DFT results

At the r2SCAN meta-GGA level, TiMnRh₄Zn₂ (space group P4/mmm, No. 123) shows a modulus of rigidity of 83.6 GPa, a Young's modulus E of 220 GPa, a Poisson's coefficient ν of 0.31, a mass per unit volume of 9.79 g/cm^3, a bulk modulus −V(∂P/∂V) of 198 GPa and a universal anisotropy factor AU of 0.61.
At the r2SCAN meta-GGA level, CsCa₃SiAs (space group P4/nmm, No. 129) shows a modulus of rigidity of 17 GPa and a Young's modulus E of 42 GPa.
At the r2SCAN meta-GGA level, YFeCoB2 (space group I-4m2) shows a modulus of rigidity of 102 GPa, a Young's modulus E of 249 GPa, a Poisson's coefficient ν of 0.22, a mass per unit volume of 6.23 g/cm^3, a bulk modulus −V(∂P/∂V) of 144 GPa and a universal anisotropy factor AU of 0.58.
At the r2SCAN meta-GGA level, EuPd₃ (space group Pm3̄m, No. 221) shows a modulus of rigidity of 40.7 GPa, a Young's modulus E of 109 GPa, a Poisson's coefficient ν of 0.34, a mass per unit volume of 10.9 g/cm^3, a bulk modulus −V(∂P/∂V) of 113 GPa and a universal anisotropy factor AU of 0.60.
According to r2SCAN meta-GGA, HP2-SiS₂ has a modulus of rigidity of 15.4 GPa, a Young's modulus E of 38.1 GPa, a Poisson's coefficient ν of 0.24, a mass per unit volume of 2.24 g/cm^3, a bulk modulus −V(∂P/∂V) of 23.4 GPa and a universal anisotropy factor AU of 1.6. As measured, SiS2 (orthorhombic, Ibam) has a density of 2.04 g/cm³.
At the r2SCAN meta-GGA level, LaAuSi (space group P6₃/mmc, No. 194) shows a modulus of rigidity of 46.2 GPa, a Young's modulus E of 119 GPa, a Poisson's coefficient ν of 0.29, a mass per unit volume of 8.61 g/cm^3, a bulk modulus −V(∂P/∂V) of 92.1 GPa and a universal anisotropy factor AU of 0.28.
According to r2SCAN meta-GGA, ordered Hf₀.₅Zr₀.₅O₂ (space group P2₁2₁2₁, No. 19) has a modulus of rigidity of 118 GPa and a Young's modulus E of 302 GPa.
At the r2SCAN meta-GGA level, TlCrS₂ (space group R3m, No. 160) shows a modulus of rigidity of 32.0 GPa, a Young's modulus E of 82.4 GPa, a Poisson's coefficient ν of 0.29, a mass per unit volume of 6.42 g/cm^3, a bulk modulus −V(∂P/∂V) of 64.0 GPa and a universal anisotropy factor AU of 0.31.
According to r2SCAN+rVV10, Cu2InTe3 (space group Cc) has a modulus of rigidity of 17.2 GPa, a Young's modulus E of 46.7 GPa, a Poisson's coefficient ν of 0.36, a mass per unit volume of 6.21 g/cm^3, a bulk modulus −V(∂P/∂V) of 56.1 GPa and a universal anisotropy factor AU of 0.89.
At the r2SCAN meta-GGA level, La₃YNi₄ (space group Pmm2, No. 25) shows a modulus of rigidity of 16.0 GPa, a Young's modulus E of 43.9 GPa, a Poisson's coefficient ν of 0.38, a mass per unit volume of 6.98 g/cm^3, a bulk modulus −V(∂P/∂V) of 58.4 GPa and a universal anisotropy factor AU of 1.2.
According to r2SCAN meta-GGA, Pt5SnGe (space group P4/mmm) has a modulus of rigidity of 72.6 GPa, a Young's modulus E of 196 GPa, a Poisson's coefficient ν of 0.35, a mass per unit volume of 16.9 g/cm^3, a bulk modulus −V(∂P/∂V) of 214 GPa and a universal anisotropy factor AU of 0.27.
According to r2SCAN meta-GGA, AcPtPb (space group P-62m) has a modulus of rigidity of 36 GPa and a Young's modulus E of 93 GPa.
At the r2SCAN+rVV10 level, La₃ScTe₄ (space group Cmmm, No. 65) shows a modulus of rigidity of 24.0 GPa, a Young's modulus E of 63.7 GPa, a Poisson's coefficient ν of 0.33, a mass per unit volume of 6.38 g/cm^3, a bulk modulus −V(∂P/∂V) of 61.8 GPa and a universal anisotropy factor AU of 6.7.
According to r2SCAN meta-GGA, Mg8PdIn2 (space group I4/mmm) has a modulus of rigidity of 27.6 GPa, a Young's modulus E of 69.8 GPa, a Poisson's coefficient ν of 0.27, a mass per unit volume of 3.72 g/cm^3, a bulk modulus −V(∂P/∂V) of 49.4 GPa and a universal anisotropy factor AU of 0.68.
According to r2SCAN meta-GGA, Y₈Sn₅Sb (space group I4̄, No. 82) has a modulus of rigidity of 36.1 GPa, a Young's modulus E of 91.4 GPa, a Poisson's coefficient ν of 0.26, a mass per unit volume of 5.92 g/cm^3, a bulk modulus −V(∂P/∂V) of 64.5 GPa and a universal anisotropy factor AU of 0.24.
According to r2SCAN meta-GGA, Gd₃NSe₃ (space group Pnma, No. 62) has a modulus of rigidity of 31.5 GPa, a Young's modulus E of 80.7 GPa, a Poisson's coefficient ν of 0.28, a mass per unit volume of 7.17 g/cm^3, a bulk modulus −V(∂P/∂V) of 60.9 GPa and a universal anisotropy factor AU of 0.41.
At the r2SCAN meta-GGA level, MnRuRhAl (space group F4̄3m, No. 216) shows a modulus of rigidity of 123 GPa, a Young's modulus E of 308 GPa, a Poisson's coefficient ν of 0.25, a mass per unit volume of 8.87 g/cm^3, a bulk modulus −V(∂P/∂V) of 208 GPa and a universal anisotropy factor AU of 0.20.
At the r2SCAN meta-GGA level, YCu₃Al₂ (space group Cmmm, No. 65) shows a modulus of rigidity of 70.1 GPa, a Young's modulus E of 174 GPa, a Poisson's coefficient ν of 0.25, a mass per unit volume of 5.89 g/cm^3, a bulk modulus −V(∂P/∂V) of 114 GPa and a universal anisotropy factor AU of 0.11.
According to r2SCAN meta-GGA, NbMoPd₆ (space group Pmm2, No. 25) has a modulus of rigidity of 77.1 GPa, a Young's modulus E of 207 GPa, a Poisson's coefficient ν of 0.34, a mass per unit volume of 11.4 g/cm^3, a bulk modulus −V(∂P/∂V) of 221 GPa and a universal anisotropy factor AU of 0.63.
According to r2SCAN meta-GGA, Sr₂Zn₃InGe₄ (space group P4̄m2, No. 115) has a modulus of rigidity of 27.6 GPa, a Young's modulus E of 71.9 GPa, a Poisson's coefficient ν of 0.30, a mass per unit volume of 5.98 g/cm^3, a bulk modulus −V(∂P/∂V) of 60.4 GPa and a universal anisotropy factor AU of 1.8.
At the r2SCAN+U level, AgCrOF4 (space group P-1) shows a modulus of rigidity of 29.0 GPa, a Young's modulus E of 74.8 GPa, a Poisson's coefficient ν of 0.29, a mass per unit volume of 4.67 g/cm^3, a bulk modulus −V(∂P/∂V) of 49.0 GPa and a universal anisotropy factor AU of 8.6.
According to r2SCAN meta-GGA, Zn5Se4S (space group P3m1) has a modulus of rigidity of 30.4 GPa, a Young's modulus E of 79.1 GPa, a Poisson's coefficient ν of 0.30, a mass per unit volume of 5.07 g/cm^3, a bulk modulus −V(∂P/∂V) of 67.1 GPa and a universal anisotropy factor AU of 0.23.
According to r2SCAN meta-GGA, Li₅Cu₂Ge₂ (space group P3̄m1, No. 164) has a modulus of rigidity of 40 GPa and a Young's modulus E of 93 GPa.
At the r2SCAN meta-GGA level, CaAu2InAl (space group P4/nmm) shows a modulus of rigidity of 19.8 GPa, a Young's modulus E of 54.8 GPa, a Poisson's coefficient ν of 0.39, a mass per unit volume of 8.78 g/cm^3 and a bulk modulus −V(∂P/∂V) of 79.5 GPa.
At the r2SCAN meta-GGA level, Pb2MgTeO6 (space group Fm-3m) shows a modulus of rigidity of 72 GPa and a Young's modulus E of 183 GPa.
According to r2SCAN+rVV10, Cd₂Sn₇ (space group P4̄3m, No. 215) has a modulus of rigidity of 14 GPa and a Young's modulus E of 37 GPa.
According to r2SCAN meta-GGA, Ta4Nb2C5 (space group C2/m) has a modulus of rigidity of 179 GPa, a Young's modulus E of 440 GPa, a Poisson's coefficient ν of 0.23, a mass per unit volume of 12.2 g/cm^3, a bulk modulus −V(∂P/∂V) of 272 GPa and a universal anisotropy factor AU of 0.16.
At the r2SCAN+rVV10 level, C₁₀H₈Br₂CdN₂ (space group Pban, No. 50) shows a modulus of rigidity of 6.0 GPa, a Young's modulus E of 16.5 GPa, a Poisson's coefficient ν of 0.37, a mass per unit volume of 2.51 g/cm^3, a bulk modulus −V(∂P/∂V) of 17.3 GPa and a universal anisotropy factor AU of 40.
According to r2SCAN meta-GGA, Ca₂NiRh₃ (space group R3̄m, No. 166) has a modulus of rigidity of 55.1 GPa, a Young's modulus E of 145 GPa, a Poisson's coefficient ν of 0.31, a mass per unit volume of 7.33 g/cm^3, a bulk modulus −V(∂P/∂V) of 129 GPa and a universal anisotropy factor AU of 0.19.
According to r2SCAN meta-GGA, BaSr₂In₉ (space group R3̄m, No. 166) has a modulus of rigidity of 7.3 GPa, a Young's modulus E of 20.6 GPa, a Poisson's coefficient ν of 0.41, a mass per unit volume of 6.35 g/cm^3, a bulk modulus −V(∂P/∂V) of 38.9 GPa and a universal anisotropy factor AU of 8.0.
At the r2SCAN meta-GGA level, Zr5SiSb3 (space group P63/mcm) shows a modulus of rigidity of 75 GPa and a Young's modulus E of 186 GPa.
At the r2SCAN meta-GGA level, Li₈TaO₆ (space group P1̄, No. 2) shows a modulus of rigidity of 65 GPa and a Young's modulus E of 162 GPa.